{"compound": "Zn7Ga", "space_group": "I4/mmm", "method": "r2SCAN", "formation energy from the elements [eV atom⁻¹]": 0.0}
{"compound": "intermetallic Fe₆AlCd", "space_group": "Pm3̄", "system": "1 + 1 superlattice", "method": "optPBE-vdW", "magnetic moment [μB per atom]": 1.7}
{"compound": "lead selenide (Pb₆Se₅)", "space_group": "C2/m", "method": "HSE06 + SOC", "Seebeck coefficient at zero doping and T = 300 K [μV K⁻¹]": -15, "Seebeck coefficient at zero doping and T = 600 K [μV K⁻¹]": -15, "Seebeck coefficient at zero doping and T = 900 K [μV K⁻¹]": -10}
{"compound": "RuCu2Zn5", "space_group": "I4/mmm", "method": "r2SCAN", "ε_2 at 3 eV excluding the intraband (Drude) term": 16, "ε_2 at 5 eV excluding the intraband (Drude) term": 10}
{"compound": "intermetallic TaFe₅", "space_group": "F4̄3m", "method": "r2SCAN", "modulus of the Ta atomic spin moment with SO coupling [Bohr magnetons]": 0.66, "net μ_spin (SOC) [μB per formula unit]": 11.64}
{"compound": "ordered MgS₀.₅Se₀.₅", "space_group": "P4̄m2", "system": "+2.4% uniaxial strain along [001]", "method": "TASK", "theoretical E_gap [eV]": 4.9}
{"compound": "PtSSe", "space_group": "R3̄m", "method": "r²SCAN+rVV10", "shear modulus of elasticity [GPa]": 27.6, "Young's modulus E [GPa]": 69.3, "Poisson's ratio": 0.26, "mass density [g/cc]": 8.32, "bulk modulus (K) [GPa]": 30.4, "universal elastic anisotropy (A_U)": 4.7}
{"compound": "scandium titanium boride (Sc₃TiB₈)", "space_group": "P6/mmm", "method": "r²SCAN with the coupling to phonons", "γ (r2SCAN) [mJ/(mol K²)]": 8.91}
{"compound": "SiTe₃Y₄", "space_group": "Cmmm", "method": "r²SCAN+rVV10", "position of the reflectivity dip [nm]": 440, "reflectivity at the dip wavelength [%]": 26}
{"compound": "strontium thorium copper germanide (SrThCu₂Ge₂)", "space_group": "P3̄m1", "method": "HSE06", "theoretical E_gap [eV]": 0.0}
{"compound": "Cd2HfSnO6", "space_group": "R3", "system": "+1.5% biaxial strain in the (0001) plane", "method": "r2SCAN", "V/N [Å³ per atom]": 13}
{"compound": "C₇H₅CuN₅O₃", "space_group": "P1̄", "method": "r²SCAN+rVV10", "avg. Bader vol. (Cu) [Å3]": 11.0, "avg. Bader vol. (C) [Å3]": 8.1, "avg. Bader vol. (O) [Å3]": 16.6, "avg. Bader vol. (N) [Å3]": 15.9, "avg. Bader vol. (H) [Å3]": 4.0}
{"compound": "intermetallic MnRh₄Ga₅", "space_group": "P4/mmm", "method": "r2SCAN", "ε_2 at 0.5 eV excluding the intraband (Drude) term": 47, "ε_2 at 0.75 eV excluding the intraband (Drude) term": 44, "ε_2 at 1 eV excluding the intraband (Drude) term": 35, "ε_2 at 1.25 eV excluding the intraband (Drude) term": 26, "ε_2 at 1.5 eV excluding the intraband (Drude) term": 21, "ε_2 at 2 eV excluding the intraband (Drude) term": 15}
{"compound": "magnesium phosphide (Mg₃P₂)", "space_group": "C2/m", "method": "PBEsol", "CBM effective mass [m_0]": 0.39}
{"compound": "Ge₂La₂Mn₂N", "space_group": "C2/m", "method": "r2SCAN", "formation energy from the elements [eV atom⁻¹]": -0.9}
{"compound": "O₉P₂Th₂", "space_group": "Cmce", "system": "substitutional carbon impurity at the oxygen site (C(O)), site 16g at 0.17 0.18 0.42", "method": "HSE06", "remark": "further charges may be stable", "ε(+2/+4) − E_v [eV]": 1.75, "E_c − ε(+2/+4) [eV]": 5.20, "ε(+1/+2) − E_v [eV]": 2.83, "E_c − ε(+1/+2) [eV]": 4.12, "ε(0/+1) − E_v [eV]": 3.35, "E_c − ε(0/+1) [eV]": 3.60}